With r2SCAN+rVV10, we obtain for AuCuBa$_2$N (space group #123) a permittivity at 633 nm (ε1) of -1.2 and a permittivity at 633 nm (ε2) of 5.1.

With r²SCAN, we obtain for Cu2MgZrS4 (space group I-4) a net magnetic moment of 0.00 μB per atom.